First-principles data

crystal, space group, functional, remark, result
SbB₃N₄, No. 115, hybrid DFT (HSE06), -, unit-cell volume (8 atoms) 64.67 Å³
weberite Sr₂Sb₂O₇, -, hybrid DFT (HSE06), -, cell volume V (44 atoms) 597.1 Å³
Ag₃I₂Cl, No. 156, r2SCAN+rVV10, -, cell volume 189.3 Å³; number of atoms in the cell 6
Ga₆AlBN₄As₄, No. 1, DFT (PBEsol), doubtful: it relaxed to a cell whose proportions differ from the given one's by over 8%, unit cell volume (16 atoms) 247.5 Å³
Sm₂Os₂Al, No. 71, DFT (r2SCAN), -, unit cell volume (Z = 2) 213.6 Å³; volume per atom 21.36 Å³
BaMn₂Sn₂, No. 139, DFT (PBEsol), -, cell volume V 243.8 Å³; number of formula units Z 2
protoenstatite (MgSiO₃), -, r2SCAN0, -, unit cell volume (Z = 8) 422.8 Å³; volume per atom 10.57 Å³
ThCu₄Al₈, No. 139, r2SCAN+rVV10, -, cell volume V (26 atoms) 397.5 Å³
ZnSn₂, No. 12, PET-OMat-S (machine-learned potential), doubtful: it relaxed to a cell whose proportions differ from the given one's by over 8%, volume of the unit cell (Z = 2) 147.3 Å³
CTi2, P-3m1, DFT (r2SCAN), -, volume of the unit cell 39.84 Å³; number of formula units Z 1; volume per atom 13.28 Å³
CeSeCl, P4/nmm, DFT (PBEsol), -, unit-cell volume 139.3 Å³; number of atoms in the cell 6
ordered Ta₀.₅Nb₁.₅CN, No. 139, PET-OMAD-S (machine-learned potential), -, volume of the unit cell 171.8 Å³; number of atoms in the cell 16
KLaHfPbO₆, No. 216, DFT (PBEsol), -, volume of the unit cell (40 atoms) 569.1 Å³; volume per atom 14.23 Å³
NaInSe2, R-3m, PET-MAD-S 1.6+D3(BJ) (machine-learned potential), -, "volume of the conventional unit cell (hexagonal axes, Z = 3) 281.3 Å³; volume per atom 23.44 Å³"
Mg₃La₃Au₂In, No. 189, DFT (r2SCAN), -, unit cell volume (Z = 1) 235.1 Å³
Ga₃As₂Sb, No. 156, RPBE, -, cell volume V (6 atoms) 163.9 Å³